Simulation summary

Task: estimate the r2SCAN with HSE06's shift result for amorphous S-Ge-Sb (31 at.% Ge and 11 at.% Sb, balance S) (remark: a learned potential made the glass).
Answer: refractive index at 1550 nm 2.602

Q: What does r2SCAN with HSE06's shift give for amorphous Te-S-Sb-Ge (21 at.% S, 17 at.% Sb and 15 at.% Ge, balance Te) (remark: a learned potential made the glass)?
A: The refractive index at 1550 nm is 3.613.

Q: What does r2SCAN with HSE06's shift give for amorphous Si25Ge23Te52 (remark: a learned potential made the glass)?
A: The refractive index at 1550 nm is 3.794.

Task: estimate the r2SCAN with HSE06's shift result for amorphous Te-Sb (38 at.% Sb, balance Te) (remark: a learned potential made the glass).
Answer: refractive index at 1550 nm 5.216

Q: What does r2SCAN with HSE06's shift give for amorphous Se-Ge-Sn (28 at.% Ge and 6 at.% Sn, balance Se) (remark: a learned potential made the glass)?
A: The refractive index at 1550 nm is 2.562.

Task: estimate the r2SCAN with HSE06's shift result for amorphous Ge27Te51Se22 (remark: a learned potential made the glass).
Answer: refractive index at 1550 nm 3.676

Task: estimate the r2SCAN with HSE06's shift result for amorphous Se-As (24 at.% As, balance Se) (remark: a learned potential made the glass).
Answer: refractive index at 1550 nm 2.761

Task: estimate the r2SCAN with HSE06's shift result for amorphous Sb-Se-Sn (35 at.% Se and 6 at.% Sn, balance Sb) (remark: a learned potential made the glass).
Answer: refractive index at 1550 nm 5.142

Task: estimate the r2SCAN with HSE06's shift result for amorphous As-Te-Ge (35 at.% Te and 28 at.% Ge, balance As) (remark: a learned potential made the glass).
Answer: refractive index at 1550 nm 4.364

Task: estimate the r2SCAN with HSE06's shift result for amorphous As27S31Se28Te14 (remark: a learned potential made the glass).
Answer: refractive index at 1550 nm 2.874